Calculated properties

* KNbO2F2 [Ama2]: r²SCAN magnetic moment per atom 0.0 μB/atom
* TiN [P-6m2], lattice fixed to that of MoN: r²SCAN magnetic moment per atom 0.4 μB/atom
* LiCoBO3 [P-1]: r2SCAN+U magnetic moment per atom 0.0 μB/atom
* BiSeBr [P-3m1]: rev-vdW-DF2 magnetic moment per atom 0.0 μB/atom
* LiBaAs [P-6m2]: r2SCAN+rVV10 magnetic moment per atom 0.0 μB/atom
* Rb2KCrBr6 [P21/c]: r2SCAN+U+rVV10 magnetic moment per atom 0.3 μB/atom
* Ba2Pd2Au [Cmce]: GGA-PBEsol magnetic moment per atom 0.0 μB/atom
* ZrCoB4 [Pbam]: r²SCAN magnetic moment per atom 0.0 μB/atom
* YCoN [P42/mmc]: r²SCAN magnetic moment per atom 0.4 μB/atom
* Ba2ThPuS6 [P21/c]: r2SCAN+rVV10 magnetic moment per atom 0.4 μB/atom
* Ti3O(PO4)3 [P21/m]: r2SCAN+U magnetic moment per atom 0.0 μB/atom
* Mg4ZnO5 [Cmcm]: r²SCAN magnetic moment per atom 0.0 μB/atom
* CsCl-type CoSi, under uniaxial strain of -1.6% in the [001] direction: N12 magnetic moment per atom 0.2 μB/atom
* LaAcI5 [P21/m]: r2SCAN+rVV10 magnetic moment per atom 0.0 μB/atom
* Li2NiW2O8 [P-1]: r2SCAN+U magnetic moment per atom 0.0 μB/atom
* Fe2CoGa [F-43m]: B3LYP magnetic moment per atom 1.8 μB/atom [experiment: Fe2CoGa (L2_1, Fm-3m): saturation moment per atom = 1.27 μB]